First-principles data

According to a test of r²SCAN+U's magnetic order (no splitting calculated), LiFeF4 (P21/c, No. 14) has a HSE06 mean altermagnetic band splitting of 0.000 eV.
According to a test of r²SCAN+U's magnetic order (no splitting calculated), FeO (P-4m2, No. 115) has a HSE06 mean altermagnetic band splitting of 0.000 eV.